Calculated properties

We ran r2SCAN+U on NaTl2MoF6 [Fm-3m] and found that its ρ_calc is 6.67 g/cm^3. As measured, it has a density of 6.45 g/cm³ (elpasolite, powder). When pavonite (AgBi3S5) is calculated with r2SCAN+D4, the ρ_calc is 6.73 g/cm^3 and the energy relative to competing phases is -3 meV/atom. In the lab, it shows a density of 6.8 g/cm³ (pavonite, synthetic).